DFT results

| compound | symmetry | functional | result |
|---|---|---|---|
| NH4SiBr3 | R3m | r²SCAN+D4 | unit cell volume (hexagonal axes, Z = 3) 513.8 Å³ |
| LaRu4Bi12 | Im-3 | r2SCAN | volume of the conventional unit cell (Z = 2) 918.7 Å³ |
| Cu2ScBaSi2 | P-3m1 | PBEsol | unit cell volume 116.7 Å³; number of atoms in the cell 6; volume per atom 19.45 Å³ |
| fcc argon | - | HSE06+D3 | unit-cell volume (4 atoms) 170.2 Å³ |
| antifluorite Na2Se | Fm-3m | PBEsol | conventional cell volume (12 atoms) 311.6 Å³ |
| Rh3Th7 | P6_3mc | r2SCAN | cell volume (Z = 2) 545.8 Å³; volume per atom 27.29 Å³ |
| Cu11Ir | C2/m | PET-OMat-S (machine-learned potential) | cell volume V (24 atoms) 290.6 Å³ |
| hafnium trisulfide | P2_1/m | r²SCAN+D4 | cell volume V (8 atoms) 165.3 Å³ |
| Nb3NaS6 | P-31m | r2SCAN | unit cell volume (Z = 4) 833.2 Å³ |
| perovskite-type Rh3YB | - | LDA | conventional cell volume 70.17 Å³; number of atoms in the cell 5; volume per atom 14.03 Å³ |
| Zn4KSb3O12 | R3 | r2SCAN | unit cell volume (hexagonal axes) 751.2 Å³; number of atoms in the cell 60; volume per atom 12.52 Å³ |
| LuSbO3 | R-3 | PBE | volume of the unit cell (hexagonal axes, 30 atoms) 626.1 Å³ |